[PBE] Ta2BAs in P63/mmc: density = 12.52 g/cm³, energy above competing phases = 49 meV/atom, cohesive energy = 7.01 eV/atom, states at Fermi level = 0.24 per eV per atom
[PBEsol+DMFT at 600 K with a fixed double counting] ThCo4B in P6/mmm, hexagonal, double counting: fixed, kelvin: 600: magnetic ions' share of the states at the poorer edge of the gap by DMFT, taken as 0 if there is no gap or a wide band sets it = 0.0 %